DFT results

When Li$_{6}$Ag$_{2}$B (lithium silver boride) [Fm-3m] is calculated with SCAN (remark: doubtful: it includes the strain energy of another functional's geometry), the formation energy from the elements is 0.21 eV atom⁻¹.
When Cu$_{2}$Fe$_{3}$PdO$_{8}$ (copper iron palladium oxide) [R-3m] is calculated with r2SCAN+U, the formation energy from the elements is -1.16 eV atom⁻¹.